DFT results

1. pyroxene CaZnGe2O6, N replacing O, Wyckoff position 8f (0.14, 0.03, 0.02): DD-RSH-CAM (+3/+2) CTL above the VBM 1.09 eV, (+3/+2) CTL below the CBM 5.26 eV, (0/-1) CTL above the VBM 3.17 eV, (0/-1) CTL below the CBM 3.18 eV
2. α-Mg2V2O7, Mo replacing vanadium, Wyckoff position 4e at (0.36, 0.74, 0.03): r2SCAN with HSE06 band edges (remark: further charges may be stable) (+1/0) CTL above the VBM 3.63 eV, (+1/0) CTL below the CBM 1.15 eV
3. LiCa2C3H (space group P4/mbm), Li vacancy: HSE06 hybrid DFT (0/-1) CTL above the VBM 0.00 eV, (0/-1) CTL below the CBM 2.00 eV
4. rhombohedral GaF3, Ce replacing Ga: HSE06 hybrid DFT (+1/0) CTL above the VBM 4.45 eV, (+1/0) CTL below the CBM 3.29 eV